First-principles data

r²SCAN gives GeHf3O8 (I-42m) a CV at 50 K of 34 J/(mol K), a CV at 100 K of 89 J/(mol K), a CV at 200 K of 172 J/(mol K), a CV at 298 K of 220 J/(mol K), a CV at 600 K of 274 J/(mol K) and a CV at 1000 K of 289 J/(mol K). r²SCAN gives W5Mo (Cmmm) a hull distance of 2 meV per atom, an E_coh of 7.58 eV atom⁻¹, a Fermi-level density of states of 0.43 per eV per atom, a band-structure Sommerfeld coefficient γ_band of 6.06 mJ/(mol K²), a theoretical density of 17.71 g/cm3 and a formation energy E_f calculated with spin–orbit coupling (SOC) of 0.002 eV atom⁻¹. PBEsol+DMFT gives LaMnP2V (I-4m2) an electronic specific-heat coefficient γ of 25.995 mJ/(mol K²). r²SCAN gives H12K2N6Zr (R-3c) a S_vib(50 K) of 40 J/(mol K), a S_vib(100 K) of 105 J/(mol K), a S_vib(200 K) of 223 J/(mol K), a S_vib(298 K) of 323 J/(mol K), a S_vib(600 K) of 548 J/(mol K) and a S_vib(1000 K) of 748 J/(mol K). r²SCAN predicts that Ti6VSb (Amm2) has a hull distance of 53 meV per atom, an E_coh of 4.59 eV atom⁻¹, a Fermi-level density of states of 0.83 per eV per atom, a band-structure Sommerfeld coefficient γ_band of 15.68 mJ/(mol K²), a theoretical density of 5.45 g/cm3 and a formation energy E_f calculated with spin–orbit coupling (SOC) of -0.171 eV atom⁻¹. r²SCAN predicts that Au8Al3 with Cu substituted for 10 of the 32 Au atoms and Pb for 4 of the 12 Al atoms (remark: it fails the test of stability) has a relative volume of formation of 1.50 %, a formation enthalpy of -0.1635 eV/atom and an energy above competing phases of 0.0349 eV/atom. PET-OMAD-S (machine-learned potential) predicts that BMg (R-3m) has a lowest zone-center optical phonon frequency (negative if imaginary) of 217.5 1/cm, a linear CTE α_avg (300 K) of 6.721 ×10⁻⁶ K⁻¹, a linear thermal expansivity normal to the c-axis at 300 K of 6.796 ×10⁻⁶ K⁻¹, a linear expansion coefficient α∥c at 300 K of 6.570 ×10⁻⁶ K⁻¹, a Grüneisen parameter at 300 K of 0.807 and a Cp (300 K) of 35.48 J/(mol K). r²SCAN predicts that Ag2In7La3 (R-3m) has a hull distance of 32 meV per atom, an E_coh of 3.37 eV atom⁻¹, a Fermi-level density of states of 0.41 per eV per atom, a band-structure Sommerfeld coefficient γ_band of 11.5 mJ/(mol K²) and a theoretical density of 7.80 g/cm3. PBEsol+DMFT at 600 K with a fixed double counting predicts that C2GeTi3 (P63/mmc) has a magnetic-ion contribution to the states at the poorer edge of the DMFT gap (0 if there is no gap or a wide band sets it) of 0.00 % and an electronic heat capacity coefficient by DMFT of 5.58 mJ/(mol K²). Experimentally, it has a Sommerfeld coefficient of 6.42 mJ/(mol K²) (MAX phase, low-temperature heat capacity). r²SCAN predicts that Al4Mn3Ni (P4/mmm) has a hull distance of 5 meV per atom, an E_coh of 4.00 eV atom⁻¹, a Fermi-level density of states of 0.40 per eV per atom, a band-structure Sommerfeld coefficient γ_band of 7.60 mJ/(mol K²) and a theoretical density of 5.18 g/cm3. r²SCAN, harmonic, at constant volume gives Ca5Ni2Sb (I4/mcm) an isochoric heat capacity at 298 K from r2SCAN harmonic lattice dynamics of 192.0 J/(mol K). r²SCAN gives BaMg7Zn5 (Imm2) a hull distance of 34 meV per atom, an E_coh of 1.76 eV atom⁻¹, a Fermi-level density of states of 0.34 per eV per atom, a band-structure Sommerfeld coefficient γ_band of 10.3 mJ/(mol K²) and a theoretical density of 3.95 g/cm3. r²SCAN gives TaCuAu2 (P4mm) a hull distance of 88 meV per atom, an E_coh of 4.69 eV atom⁻¹, a Fermi-level density of states of 0.61 per eV per atom, a band-structure Sommerfeld coefficient γ_band of 5.80 mJ/(mol K²), a theoretical density of 16.51 g/cm3 and a formation energy E_f calculated with spin–orbit coupling (SOC) of -0.025 eV atom⁻¹. PET-MAD, harmonic, on a structure that the potential relaxed and DFT didn't gives O4PdSc2 (Cmce) a first phononic band gap edge ratio from a machine-learned interatomic potential (upper/lower, 1 when there is no gap) of 1, an EZP (ML potential) of 68.3 meV per atom and a MLIP vibrational entropy S_vib at 298 K of 122.5 J/(mol K). r²SCAN gives CoFe2V (F-43m) a hull distance of 70 meV per atom, an E_coh of 4.78 eV atom⁻¹, a Fermi-level density of states of 0.55 per eV per atom, a band-structure Sommerfeld coefficient γ_band of 5.24 mJ/(mol K²) and a theoretical density of 7.81 g/cm3. r²SCAN gives As2CuMg (Fmmm) a hull distance of 130 meV per atom, an E_coh of 3.06 eV atom⁻¹, a Fermi-level density of states of 0.37 per eV per atom, a band-structure Sommerfeld coefficient γ_band of 3.52 mJ/(mol K²) and a theoretical density of 5.47 g/cm3. r²SCAN predicts that Ba3Mg3Sr (Cmmm) has a hull distance of 66 meV per atom, an E_coh of 1.87 eV atom⁻¹, a Fermi-level density of states of 0.76 per eV per atom, a band-structure Sommerfeld coefficient γ_band of 12.46 mJ/(mol K²) and a theoretical density of 2.96 g/cm3. PET-MAD, harmonic, at constant volume, on a structure that the potential relaxed and DFT didn't predicts that Mo2O5Si (P-1) has a harmonic heat capacity at 298 K by a learned potential of 140.8 J/(mol K). PET-OMAD-S (machine-learned potential) predicts that AsCdSbSn (I212121) has a lowest zone-center optical phonon frequency (negative if imaginary) of 40.59 1/cm, a linear CTE α_avg (300 K) of 2.076 ×10⁻⁶ K⁻¹, a Grüneisen parameter at 300 K of 0.222, a Cp (300 K) of 96.20 J/(mol K) and an entropy at 298.15 K of 170.80 J/(mol K). r²SCAN+rVV10, quasi-harmonic to first order, at constant pressure, with the electrons' part, if any gives CdMg2S2Se (Cmc21) a Cp(300 K) from r2SCAN of 136.2 J/(mol K). r²SCAN gives LiN2PtSr2 (Pmmm) a hull distance of 0.0 meV per atom, an E_coh of 4.13 eV atom⁻¹, a Fermi-level density of states of 0.15 per eV per atom, a band-structure Sommerfeld coefficient γ_band of 2.16 mJ/(mol K²), a theoretical density of 6.02 g/cm3 and a formation energy E_f calculated with spin–orbit coupling (SOC) of -0.726 eV atom⁻¹. r²SCAN predicts that GaLa4Mg3 (P4/mmm) has a hull distance of 30 meV per atom, an E_coh of 3.21 eV atom⁻¹, a Fermi-level density of states of 1.00 per eV per atom, a band-structure Sommerfeld coefficient γ_band of 18.80 mJ/(mol K²) and a theoretical density of 4.79 g/cm3. r²SCAN predicts that AuLa4Ru (C2/c) has a hull distance of 42 meV per atom, an E_coh of 4.70 eV atom⁻¹, a Fermi-level density of states of 0.96 per eV per atom, a band-structure Sommerfeld coefficient γ_band of 13.56 mJ/(mol K²), a theoretical density of 7.90 g/cm3 and a formation energy E_f calculated with spin–orbit coupling (SOC) of -0.468 eV atom⁻¹. r²SCAN gives Ca3Rh (Pnma) a hull distance of 0.0 meV per atom, an E_coh of 3.23 eV atom⁻¹, a Fermi-level density of states of 0.53 per eV per atom, a band-structure Sommerfeld coefficient γ_band of 5.00 mJ/(mol K²) and a theoretical density of 3.13 g/cm3.